Q: What does PET-MAD-S 1.6 (machine-learned potential) give for Al2 Li1 Sc3 (space group P4/mmm)?
A: The unit-cell volume is 121.2 Å³ and the number of formula units Z is 1.

Task: estimate the DFT (r2SCAN) result for Ni2 Si2 Y1 (space group I4/mmm).
Answer: unit-cell volume (10 atoms) 147.9 Å³

Q: What does OFR2 give for Cd1 Cu2 O2 S2 Sr2 (space group I4/mmm)?
A: The unit-cell volume (18 atoms) is 302.2 Å³.

Task: estimate the rVV10 result for ZnNb2Se6 (space group C2/m).
Answer: unit-cell volume 424.1 Å³, number of atoms in the cell 18 and volume per atom 23.56 Å³

Q: What does DFT-PBEsol give for Cs3BS2O (space group Pm)?
A: The unit-cell volume is 626.3 Å³, the number of atoms in the cell is 14 and the volume per atom is 44.74 Å³.

Q: What does PET-OMAD-S (machine-learned potential) give for Al1 Ga3 N3 P1 (space group P3m1)?
A: The unit-cell volume (Z = 1) is 105.3 Å³.

Q: What does r2SCAN+rVV10 give for AuIn3As2Te2 (space group P-4m2)?
A: The unit-cell volume (Z = 1) is 243.4 Å³ and the volume per atom is 30.42 Å³.

Q: What does GFN1-xTB (tight binding) give for Nb1 S4 W1 (space group Cm)?
A: The unit-cell volume is 195.7 Å³ and the number of formula units Z is 2.